When trigonal SbTeBr in P3m1, #156 is calculated with r²SCAN shifted to the HSE06 gap + spin-orbit coupling, the static index of refraction (electronic only) is 3.46, the clamped-ion dielectric permittivity ε(∞) is 11.9, the index of refraction at 589 nm is 4.25, the double refraction at long wavelengths is 0.397, the birefringence Δn at 589 nm is 0.833 and the direct optical absorption onset E_onset at 1 μm⁻¹ is 1.16 eV. We ran r²SCAN shifted to the HSE06 gap on orthorhombic RbPbScF6 in Imma, #74 and found that its static index of refraction (electronic only) is 1.56, its clamped-ion dielectric permittivity ε(∞) is 2.44, its index of refraction at 589 nm is 1.58, its double refraction at long wavelengths is 0.038, its birefringence Δn at 589 nm is 0.042 and its Abbe value is 46.